Calculated properties

We ran r²SCAN on Y3NiIn3Ga2 (P-62m) and found that its main component V$_{zz}$ of the EFG tensor at Y is -3.72 ×10²¹ V/m², its yttrium electric field gradient (EFG) asymmetry parameter is 0.24, its main component V$_{zz}$ of the EFG tensor at Ni is 2.41 ×10²¹ V/m², its nickel electric field gradient (EFG) asymmetry parameter is 0.00, its Ni NQCC (absolute value) is 9.43 MHz and its highest-frequency Ni NQR line is 4.71 MHz. When Y$_2$CoPt (Amm2) is calculated with r²SCAN, the n(Y 4d) per atom summed over filled states is 2.0, the centre of gravity of the occupied Y 4d states with respect to the Fermi energy is -2.29 eV, the n(Co 3d) per atom summed over filled states is 7.8, the centre of gravity of the occupied Co 3d states with respect to the Fermi energy is -2.20 eV, the n(Pt 5d) per atom summed over filled states is 9.0 and the centre of gravity of the occupied Pt 5d states with respect to the Fermi energy is -3.81 eV. We ran r2SCAN with HSE06 band edges on N on O's site in ZnInGaO4 (Cmcm) (site 8g at 0.24 0.51 0.25, in the growth that favours it most) and found that its formation energy at the VBM for charge state +1 is 3.73 eV, its formation energy at the VBM for charge state 0 is 2.90 eV and its formation energy at the VBM for charge state -1 is 4.27 eV. We ran r²SCAN on ZnGeO$_3$ (R-3c) and found that its enthalpy of formation is -1.7 eV/atom. When the InAs/In$_{0.1875}$Al$_{0.8125}$As$_{0.5}$Sb$_{0.5}$ heterojunction, pseudomorphic on InAs(001) is calculated with HSE06 with spin–orbit coupling, the conduction-band edge of In$_{0.1875}$Al$_{0.8125}$As$_{0.5}$Sb$_{0.5}$ above that of InAs is 1.177 eV, the calculated energy gap of InAs is 0.300 eV and the calculated energy gap of In$_{0.1875}$Al$_{0.8125}$As$_{0.5}$Sb$_{0.5}$ is 1.430 eV. When Sr$_3$Ni$_2$O$_5$ (Immm) is calculated with r2SCAN+U, the average on-site IFC (Sr) is 139 N/m, the average on-site IFC (Ni) is 264 N/m and the average on-site IFC (O) is 154 N/m. When TaTe$_2$ (P6$_3$/mmc) (wavelength: 633, thickness: 10) is calculated with r²SCAN, the CIE b* is -4, the chroma is 4, the total solar absorptance of a smooth, flat surface is 66 %, the visible light transmittance of a film 10 nm thick is 49 %, the width of the spectral range with hyperbolic behavior is 0.00 eV and the polarization-dependent reflectance difference (633 nm) is 5 points. When Ba$_8$Pt$_4$Sc$_3$O$_{18}$ (Pm-3m) is calculated with r²SCAN, the total spin mag. moment incl. SO coupling is 0.38 μB per formula unit. We ran HSE on a randomly substituted solid solution of Ge$_{0.933}$Zn$_{0.067}$Te (R3m) and found that its calculated E$_{gap}$ with SO coupling is 0.81 eV and its calculated direct band gap is 1.04 eV. We ran r2SCAN+rVV10 on C$_9$H$_{14}$N$_3$O$_{10}$S$_3$Tb (P-1) (remark: 4f levels left out) and found that its distance to the convex hull is 143 meV atom⁻¹ and its ρ$_{calc}$ is 2.38 g/cm^3. We ran HSE on a randomly substituted solid solution of W$_{0.238}$Mo$_{0.762}$S$_2$ (P6$_3$/mmc) and found that its band gap from the valence band maximum to the conduction band edge near k = (0.17, 0.17, 0) is 1.51 eV. When SrAlF$_6$ (Fm-3m) is calculated with r²SCAN, the N(E) within ~0.2 eV of E$_F$ is 1.672 states/eV per atom. We ran r²SCAN on HfTa$_3$V$_8$ (P3m1) (remark: metallic, and in good metals electrons carry most of the heat) and found that its ratio of bulk to shear moduli (K/G) is 5.78, its longitudinal wave velocity is 4.82 km/s, its shear-wave speed c$_s$ is 1.81 km/s, its mean sound speed is 2.05 km/s, its Debye temperature is 247 K and its κ$_L$,min is 0.77 W m-1 K-1. When HgInPSe (R3m) is calculated with r2SCAN+rVV10, the pressure shift rate of the highest-frequency vibrational mode is 7.5 cm-1/GPa, the Grüneisen parameter of the highest-frequency mode is 1.51, the γ$_{min}$ for phonon modes with ω ≥ 50 cm-1 is 1.1 and the B$_0$ is 61 GPa. When BaHoFe$_4$O$_7$ (P1) is calculated with r2SCAN+U, the average Bader volume per Ba atom is 24.2 Å3, the average Bader volume per Ho atom is 13.1 Å3, the average Bader volume per Fe atom is 10.7 Å3 and the average Bader volume per O atom is 14.2 Å3. When V$_\text{Ba}$ in barium tetragermanate-type BaSi$_4$O$_9$ (P321) is calculated with r2SCAN with HSE06 band edges (remark: further charges may be stable), the (+2/−1) thermodynamic transition level above the valence band edge is 0.40 eV, the (+2/−1) thermodynamic transition level below the conduction band edge is 6.05 eV, the (−1/−2) thermodynamic transition level above the valence band edge is 2.02 eV and the (−1/−2) thermodynamic transition level below the conduction band edge is 4.43 eV. When Mg$_3$HfZr$_3$ (P6$_3$/m) is calculated with r²SCAN, the number of interstitial electrons per formula unit is 0.03. We ran r²SCAN on Ni$_8$GeSi$_2$ (Immm) and found that its ⟨q$_{Bader}$⟩(Ni) is -0.15 e, its ⟨q$_{Bader}$⟩(Ge) is 0.17 e and its ⟨q$_{Bader}$⟩(Si) is 0.50 e. When LiNiOF$_2$ (P2$_1$/c) is calculated with r2SCAN+U, the conduction-band effective mass is 5.60 m₀. We ran r²SCAN on VAu$_7$ (I4/mmm) and found that its N(E) within ~0.2 eV of E$_F$ is 0.431 states/eV per atom, its spin polarisation in the vicinity of the Fermi level is 38.23 % and its largest atomic spin magnetic moment is 2.396 Bohr magnetons. When InVCl$_2$F (P4/mmm) is calculated with r2SCAN+U, the n(Cl 3p) per atom summed over filled states is 5.5, the VBM-referenced center of mass of the occupied Cl 3p partial DOS is -4.21 eV, the n(F 2p) per atom summed over filled states is 5.7 and the VBM-referenced center of mass of the occupied F 2p partial DOS is -5.05 eV. We ran r²SCAN on NiRuSi (Pnma) and found that its mean interband ε″ (800–2500 nm) is 36. When a-As$_{26}$Ge$_{34}$Se$_{40}$ is calculated with r2SCAN+rVV10 (remark: a learned potential made the glass; this method failed its lab check; its conductivities tend to be low), the harmonic (Allen-Feldman) thermal conductivity at 600 K is 0.183 W m-1 K-1. When Ga$_2$SnTe (I-42d) (+3% uniaxial strain along [100]) is calculated with r²SCAN, the length of lattice vector c is 12.40 Å, the ρ$_{calc}$ is 5.289 g/cm^3, the mean nearest-neighbour (NN) spacing is 2.666 Å, the shortest Te–neighbor distance in the first coordination shell is 2.763 Å, the maximum first-shell bond length around tellurium is 2.776 Å and the average Poisson strain is -0.907 %. When amorphous Si75B25 oxynitride with 65% N is calculated with r2SCAN+rVV10 (remark: a learned potential made the glass), the harmonic c$_V$ at 100 K is 0.199 J g⁻¹ K⁻¹, the harmonic c$_V$ at 150 K is 0.353 J g⁻¹ K⁻¹, the harmonic c$_V$ at 200 K is 0.495 J g⁻¹ K⁻¹, the harmonic c$_V$ at 250 K is 0.621 J g⁻¹ K⁻¹, the harmonic c$_V$ at 300 K is 0.730 J g⁻¹ K⁻¹ and the harmonic c$_V$ at 400 K is 0.898 J g⁻¹ K⁻¹. When Ti6CN5 (C2/m) is calculated with r²SCAN, the volume is 10 Å³ per atom. When AsPO$_4$ (Pnma) is calculated with r2SCAN+rVV10, the bulk elastic modulus is 44 GPa. We ran r²SCAN on DyPt₂Ge₂ (No. 139) and found that its distance between nearest germanium atoms is 2.42 Å, its d$_{NN}$(Pt–Ge) is 2.50 Å and its d$_{NN}$(Dy–Pt) is 3.27 Å. We ran r2SCAN+U on NaTiF4 (Pbcn) and found that its electron DOS mass m$_{de}$ is 26 m₀, its effective conduction band density of states (300 K) is 3.4e+21 per cm³, its separation between the lowest conduction band and the next one of the same spin is 0.00 eV, its hole effective mass m$_p$* is 25 m₀, its valence-band density-of-states effective mass is 22 m₀ and its 300 K effective density of valence-band states N$_V$ is 2.6e+21 per cm³. We ran r²SCAN on K$_2$NpPuN$_4$ (P2/m) and found that its volume is 17 Å³ per atom. When CoRhGe (P4/nmm) is calculated with r²SCAN, the magnetic moment per atom is 0.6 μB/atom. When the (21-30) surface of NaZn4Sb3 (P63/mmc) is calculated with r2SCAN+rVV10, the surface formation energy is 0.5 J/m².